r2SCAN+rVV10 shifted to the HSE06 gap run on US2Br2 (C2/m) finished: calculated onset–gap separation (E_onset − E_gap) = 0.09 eV, direct absorption onset at α = 10 μm⁻¹ = 3.46 eV, absorption coefficient at 589 nm from direct transitions = 0.00 per μm, photovoltaic efficiency limit of a 0.5 μm film from direct optical transitions = 6.5 %
r2SCAN + SOC run on tetragonal Cd2OS (No. 122), hole transport (remark: The undoped crystal's own electrons and holes change the coefficient by 10 μV/K or more up to 10¹⁸ per cm³ at 600 K and up to 10¹⁹ at 900 K, and the second set's often at heavier doping and lower temperature too. Those values, of which some even have their sign reversed, hang on the gap, and on giving electrons and holes the same relaxation time. r2SCAN usually makes a gap too narrow. HSE06 gives these bands a gap of 1.33 eV) finished: S at carrier concentration 1e+18 cm⁻³ and T = 300 K = 534 μV K⁻¹, S at carrier concentration 1e+19 cm⁻³ and T = 300 K = 340 μV K⁻¹, S at carrier concentration 1e+20 cm⁻³ and T = 300 K = 179 μV K⁻¹, S at carrier concentration 1e+21 cm⁻³ and T = 300 K = 89 μV K⁻¹
r²SCAN run on rhombohedral Ba3La4O9 (No. 146) finished: ρ = 5.83 g/cm^3, E_hull (compound itself excluded from the hull) = 55 meV per atom, cohesive energy = 6.26 eV atom⁻¹
OFR2 run on Mg2Au4AgZn (P4/mmm) finished: electronic density of states near the Fermi level (within about 0.4 eV) = 0.275 states/eV per atom
r²SCAN run on monoclinic La2Mg6Ag (No. 12) finished: G-modulus = 22.0 GPa, elastic modulus = 55.8 GPa, Poisson's coefficient ν = 0.27, ρ = 3.77 g/cm^3, B = 40.6 GPa, universal elastic anisotropy (A_U) = 1.1
r²SCAN run on Ba2RuInO6 (Fm-3m) (remark: not the ground state) finished: largest atomic spin magnetic moment = 1.759 μ_B
AFQMC run on tetragonal PbB2Se4 (No. 97) finished: cohesive energy = 3.994 eV atom⁻¹
PBE0-1/3 run on cubic CsRbKIrBr6 (No. 216) finished: mean atomic volume = 35 Å^3/atom
HSE06 + SOC run on monoclinic Y2Se3 (No. 12) finished: undoped conductivity σ divided by scattering time τ at 900 K = 7.1e-05 ×10¹⁸ per Ω m s
r2SCAN+U and HSE06 run on monoclinic Sr2HfVO6 (No. 12) finished: ε(0) = 47
rVV10 run on monoclinic Zr2TiSnTe8 (No. 10), two-dimensional structure, 2 layers finished: cleavage energy = 0.5 J m-2
r²SCAN run on tetragonal LaPdPt2 (No. 123) finished: CIELAB lightness = 78, CIELAB a* = -2, CIELAB b* = 2, C*_ab = 3
r2SCAN + SOC run on trigonal NaTl2AlBr6 (No. 164) finished: spin-splitting energy ΔE (VB) = 0.00 meV, valence-band spin-splitting strength α_v = 0.00 eV Å, energy separation of the spin-split conduction bands = 0.00 meV, spin-splitting parameter α of the conduction band = 0.00 eV Å
r2SCAN+U run on triclinic BiV2O6 (No. 2) finished: mean Bader charge on bismuth atoms = 2.11 e, mean Bader charge on vanadium atoms = 2.29 e, mean Bader charge on oxygen atoms = -1.11 e
TASK run on C8H32B6CrO2 (P21/c), at 1.5 GPa (remark: not the ground state; doubtful: the cells may be in different spin or electronic states, so their differences needn't come from the stated change) finished: electron band mass = 8.25 mₑ
r2SCAN + SOC run on trigonal Li2SiF6 (No. 150), negative charge carriers (e⁻) finished: S at carrier concentration 1e+18 cm⁻³ and T = 300 K = -440 μV K⁻¹, S at carrier concentration 1e+19 cm⁻³ and T = 300 K = -247 μV K⁻¹, S at carrier concentration 1e+20 cm⁻³ and T = 300 K = -88 μV K⁻¹
r2SCAN+rVV10 run on amorphous 55.2ZrO2-14.9La2O3-16.1SiO2-13.8TiO2 (mol%) (remark: a learned potential made the glass; this method failed its lab check; its conductivities tend to be low) finished: harmonic (Allen-Feldman) thermal conductivity at 600 K = 0.963 W/m·K
r²SCAN run on triclinic CoPt4Cu5 (No. 2) finished: density of states at the Fermi level = 0.53 per eV per atom
mBEEF run on In3CuCl4 (I-42m) finished: m_h* (harmonic average over directions) = 2.978 mₑ
r²SCAN run on tetragonal RbBaYWO6 (No. 131), (110) surface plane finished: surface energy σ = 1.0 J m-2
r²SCAN run on Sr2SnGe (P21/m) finished: stiffness matrix element C46 = 5.1 GPa
r2SCAN with HSE06 band edges run on BeZnSi2As4 (I-4), P on Si's site, site 2d at 0 0.5 0.75 finished: ε(+1/0) − E_v = 1.35 eV, E_c − ε(+1/0) = 0.41 eV, ε(0/−1) − E_v = 1.68 eV, E_c − ε(0/−1) = 0.08 eV
HSE06+D3 run on tetragonal SmOI (No. 129) (remark: 4f levels left out) finished: calculated E_g (direct) = 4.58 eV, calculated energy gap including spin-orbit interaction = 4.17 eV
a search for surface states (r2SCAN) run on beta-LuBO3 finished: calculated extension of empty surface states into the gap from the conduction band edge = 0.28 eV, calculated energy by which filled surface states extend into the bandgap = 0.50 eV, calculated energy range of the band gap covered by surface states = 0.78 eV
r²SCAN run on TaW2MoAs4 (Pmm2) finished: mean atomic volume = 16 Å^3/atom
r2SCAN+U run on triclinic Sr16V8O31 (No. 1) finished: stiffness matrix element C11 = 225 GPa, stiffness matrix element C12 = 76.9 GPa, stiffness matrix element C13 = 78.8 GPa, stiffness matrix element C22 = 213 GPa, stiffness matrix element C23 = 77.3 GPa, stiffness matrix element C33 = 212 GPa
r2SCAN+rVV10 run on Sr3P (R-3m) finished: normalized volume derivative of the magnetic moment, (V/M)(dM/dV) = -0.39, B = 16.3 GPa
r²SCAN run on monoclinic Ba8In2Si (No. 12) finished: density of states at the Fermi level = 0.36 per eV per atom
r2SCAN+U run on monoclinic CaCoP4O12 (No. 15) finished: calculated band gap E_g = 3.9 eV
r2SCAN+rVV10 run on P-62m Pd2Si(10-10) on R-3m Bi2Se3(0001) finished: shortest distance across the interface = 2.59 Å, interfacial dipole energy = -0.100 eV
r²SCAN run on orthorhombic CsBeAsO4 (No. 33), (210) surface plane finished: surface energy σ = 0.5 J m-2
MACE-MPA-0 (machine-learned potential) run on orthorhombic Sn2Sb2O4ICl (No. 38) finished: frequency of the highest optical mode at Γ in the computed cell = 515.1 1/cm